First-principles data

Within DFT (r2SCAN), the W-Ni-Ir compound WNi2Ir2 (#12) is found to have a Ni–Ni nearest-neighbor distance of 2.56 Å, an Ir–Ir nearest-neighbor distance of 2.59 Å and a distance between the nearest tungsten and nickel atoms of 2.59 Å.
Nb2MoSe6 (C2/m) was studied in r²SCAN+rVV10, where its bulk modulus equals 42 GPa.